Simulation summary

According to r²SCAN, tetragonal Pd₅TlP in P4/mmm has a formation energy of -0.45 eV per atom.
According to DFT-LDA, cubic In₂O (indium suboxide) in Pn3̄m (remark: doubtful: it includes the strain energy of another functional's geometry) has a formation energy of -0.40 eV per atom.